Computed values

Crystal; Space group; Functional; Result
tetragonal CdTl2GeTe4; I-42m; PET-OMat-S (machine-learned potential); "cell volume 537.5 Å³; number of formula units Z 2; volume per atom 33.60 Å³"
monoclinic Mo9Ta2; C2/m; r2SCAN meta-GGA; "unit cell volume (Z = 2) 352.0 Å³; volume per atom 16.00 Å³"
AgAuCl4; C2/c; r²SCAN+D3(BJ); "volume of the unit cell 582.5 Å³; number of formula units Z 4"
orthorhombic Au4LaBa; Cmmm; DFT (PBEsol); unit cell volume (12 atoms) 305.0 Å³
rhombohedral Fe5CuO8; R-3m; r²SCAN+U; "unit cell volume (hexagonal axes, 42 atoms) 445.2 Å³; volume per atom 10.60 Å³"
tetragonal Zn2Hg2PbSe5; I-4m2; r²SCAN+rVV10; unit cell volume (20 atoms) 555.9 Å³
monoclinic Nb2TiHfSi8; P2; SevenNet-0 (machine-learned potential); unit cell volume (12 atoms) 181.1 Å³
TiOHCl; Pmm2; SevenNet-0 (machine-learned potential); "volume of the conventional unit cell (4 atoms) 52.84 Å³; volume per atom 13.21 Å³"
tetragonal PuPaRb2O6; P4/mmm; r²SCAN+U; "cell volume (10 atoms) 163.5 Å³; volume per atom 16.35 Å³"
tetragonal SbSe3; P4/mmm; PET-OMAD-S (machine-learned potential); "unit cell volume 93.93 Å³; number of formula units Z 1; volume per atom 23.48 Å³"
trigonal HgCd7Te8; P3m1; Stillinger-Weber (force field); "unit cell volume 543.1 Å³; number of formula units Z 1"
trigonal Hg2BeSe2Te; P3m1; HSE06 hybrid DFT; "conventional cell volume (Z = 1) 161.4 Å³; volume per atom 26.91 Å³"
NaYIn2Cl6; R3; DFT (PBEsol); "unit cell volume (hexagonal axes) 865.9 Å³; number of atoms in the cell 30"
orthorhombic Ti4SiC2; Cmcm; r2SCAN meta-GGA; cell volume (Z = 4) 355.4 Å³
orthorhombic Ni5CeSi3; Cmcm; DFT (PBE); "cell volume V (Z = 4) 502.6 Å³; volume per atom 13.96 Å³"
tetragonal MgPb2F6; I4/mmm; r2SCAN meta-GGA; "unit-cell volume 241.9 Å³; number of atoms in the cell 18; volume per atom 13.44 Å³"
Ti2W2RuCu3; I4mm; vdW-DF; unit cell volume (16 atoms) 240.9 Å³
tetragonal In2SrS4; I422; r2SCAN meta-GGA; "conventional cell volume 368.1 Å³; number of atoms in the cell 14"
ScTlS2; R-3m; DFT (PBE); volume of the conventional unit cell (hexagonal axes, 12 atoms) 283.1 Å³
trigonal Ni2LaMgGe2; P-3m1; LAK; "unit cell volume 109.8 Å³; number of atoms in the cell 6"
monoclinic In2LiSe3I; Cm; HSE06 hybrid DFT; "unit cell volume 431.0 Å³; number of atoms in the cell 14; volume per atom 30.79 Å³"
trigonal Al2GeTe2; P3m1; r²SCAN+rVV10; conventional cell volume (10 atoms) 293.6 Å³
beta-Sn3N4; P6_3/m; DFT (PBEsol); "cell volume 237.1 Å³; number of formula units Z 2"
tetragonal Ir2BaB2; I4/mmm; DFT (PBE); conventional cell volume (Z = 2) 179.3 Å³
monoclinic AuAg2Rb3Cl6; C2/m; rev-vdW-DF2; "unit cell volume 1015 Å³; number of formula units Z 2"
TiSi3O8; C2; SevenNet-l3i5 (machine-learned potential); unit cell volume (Z = 2) 426.0 Å³
AlZr2N MAX phase; -; DFT (PBE); volume of the unit cell (8 atoms) 133.4 Å³
trigonal TiZrHfSe6; P312; vdW-DF-C09; "unit cell volume 210.7 Å³; number of formula units Z 1"
hexagonal Ni3Pd3GeSi2; P-6; DFT (PBE); "unit-cell volume 118.1 Å³; number of atoms in the cell 9"
hexagonal Ru3Cu; P-6m2; MACE-MPA-0 (machine-learned potential); unit cell volume (4 atoms) 54.20 Å³
VMn2NiP2; Pmc21; r2SCAN meta-GGA; unit-cell volume (Z = 2) 146.6 Å³
monoclinic ZrGeSi2O8; P2/m; rigid-ion Morse (force field); "volume of the conventional unit cell 116.1 Å³; number of formula units Z 1; volume per atom 9.672 Å³"